Computed values

Task: estimate the HSE06+D3(BJ) result for monoclinic zirconium triselenide [P21/m].
Answer: unit cell volume 179.6 Å³ and number of formula units Z 2

Task: estimate the PET-OMAD-S (machine-learned potential) result for monoclinic zirconium(IV) sulfide [P21/c].
Answer: unit cell volume 237.7 Å³ and number of atoms in the cell 12

Q: What does SevenNet-l3i5 (machine-learned potential) give for monoclinic ordered Sr2Zn0.5Cd0.5PAs [Pm]?
A: The unit cell volume is 293.6 Å³, the number of atoms in the cell is 10 and the volume per atom is 29.36 Å³.

Q: What does r²SCAN give for cubic Be4RuSi [F-43m]?
A: The unit cell volume is 214.8 Å³ and the number of atoms in the cell is 24.